DFT results

cubic perovskite cesium calcium chloride (Pm$\bar{3}$m) by optB88-vdW -> unit cell volume (5 atoms) 155.2 Å³, volume per atom 31.03 Å³
rhombohedral SrZnC$_{2}$O$_{6}$ (R$\bar{3}$) by MACE-MPA-0 (machine-learned potential) -> unit cell volume (hexagonal axes, Z = 3) 362.9 Å³
tetragonal Na$_{2}$MgSiS$_{4}$ (I$\bar{4}$2m) by DFT-r2SCAN -> unit cell volume 323.2 Å³, number of formula units Z 2
monoclinic Fe$_{3}$Ni$_{5}$ (P2/m) by PET-OMat-S (machine-learned potential) -> unit cell volume 83.61 Å³, number of atoms in the cell 8
rock salt dysprosium arsenide by r²SCAN0 -> unit cell volume 195.0 Å³, number of atoms in the cell 8
orthorhombic SmCuO$_{3}$ (Pnma) by r²SCAN+U -> unit cell volume 237.4 Å³, number of atoms in the cell 20
tetragonal cesium niobate (CsNbO$_{3}$) (P4mm) by vdW-DF-cx -> unit cell volume 87.90 Å³, number of atoms in the cell 5
cubic Sc$_{6}$In$_{2}$BO (Fm$\bar{3}$m) by DFT-r2SCAN -> unit cell volume 752.8 Å³, number of atoms in the cell 40, volume per atom 18.82 Å³
NiGaSn (F-43m) by DFT-PBEsol -> unit cell volume 204.8 Å³, number of formula units Z 4
Cu3AsS4 (Pmn21) by DFT-r2SCAN -> unit cell volume 289.4 Å³, number of atoms in the cell 16, volume per atom 18.09 Å³
hexagonal TiTa$_{2}$ (P6$_{3}$/mmc) by DFT-HSE06 -> unit cell volume (Z = 4) 222.9 Å³
tetragonal rutile tin dioxide by DFT-r2SCAN -> unit cell volume 72.52 Å³, number of atoms in the cell 6
FeThBr (P-3m1) by r²SCAN+rVV10 -> unit cell volume (6 atoms) 158.0 Å³, volume per atom 26.33 Å³
trigonal Rb$_{2}$Sn$_{2}$AsBi (P3m1) by WC -> unit cell volume 219.0 Å³, number of atoms in the cell 6
rhombohedral Y$_{3}$Hf$_{3}$TaN$_{8}$ (R$\bar{3}$m) by DFT-r2SCAN -> unit cell volume (hexagonal axes, 45 atoms) 597.6 Å³
tetragonal ordered Sn$_{0.125}$Ge$_{0.125}$Si$_{0.75}$ (P$\bar{4}$2m) by DFT (LDA) -> unit cell volume (8 atoms) 172.2 Å³, volume per atom 21.52 Å³
Ag6Si (P4/mmm) by AM05 -> unit cell volume (7 atoms) 121.2 Å³
PbZn2PAs (P4mm) by PET-OMat-S (machine-learned potential) -> unit cell volume (5 atoms) 120.9 Å³
BaSrHf2O6 (P4/mmm) by DFT-r2SCAN -> unit cell volume 142.7 Å³, number of formula units Z 1
trigonal BaTiTe$_{3}$ (P3m1) by SevenNet-l3i5 (machine-learned potential) -> unit cell volume 167.2 Å³, number of formula units Z 1
In2ThI6 (P21/c, monoclinic) by r²SCAN+rVV10 -> unit cell volume (Z = 2) 767.5 Å³, volume per atom 42.64 Å³
CaCu5-type SrCu5 (P6/mmm) by PET-OMAD-S (machine-learned potential) -> unit cell volume (6 atoms) 91.82 Å³
orthorhombic RhGa$_{2}$ (Pnma) by DFT-r2SCAN -> unit cell volume 178.9 Å³, number of atoms in the cell 12, volume per atom 14.91 Å³
monoclinic PtPd$_{2}$CoSi$_{4}$ (Pm) by MACE-MPA-0 (machine-learned potential) -> unit cell volume (Z = 1) 112.9 Å³, volume per atom 14.11 Å³